Simulation summary

[r²SCAN+rVV10] Ti12GeW2O32 (space group Fmmm): total spin moment per formula unit = 0.00 μB
[r²SCAN+rVV10] orthorhombic TaNbTe2I2 (space group Imm2): total spin moment = 0.00 μB per formula unit